First-principles data

With r2SCAN+U+rVV10, we obtain for monoclinic VSn<sub>2</sub>O<sub>5</sub> (Cc) a conventional cell volume of 373.4 Å³ and a number of atoms in the cell of 32.

Calculations on B1 SrSe with r2SCAN meta-GGA yield a unit cell volume (8 atoms) of 247.6 Å³.

With r2SCAN+rVV10, we obtain for rhombohedral Sn<sub>4</sub>InTe<sub>5</sub> (R-3m) a unit-cell volume (hexagonal axes) of 934.8 Å³ and a number of formula units Z of 3.

With PET-OMat-S (machine-learned potential), we obtain for tetragonal V<sub>4</sub>Ta<sub>3</sub>Hf (P4/mmm) a cell volume (8 atoms) of 131.6 Å³ and a volume per atom of 16.45 Å³.

With DFT (PBEsol), we obtain for IrO2 (Pa-3) a unit cell volume of 115.0 Å³, a number of atoms in the cell of 12 and a volume per atom of 9.581 Å³.

With DFT (PBEsol), we obtain for InGaAlSb3 (Cc) a cell volume V of 734.8 Å³ and a number of formula units Z of 4.

Calculations on trigonal CdMg<sub>2</sub>O<sub>3</sub> (P-3m1) with r2SCAN+rVV10 yield a unit-cell volume (Z = 1) of 62.76 Å³ and a volume per atom of 10.46 Å³.

Calculations on Cs2ZrI6 (Fm-3m) with HSE06 hybrid DFT yield a cell volume V of 1699 Å³ and a number of atoms in the cell of 36.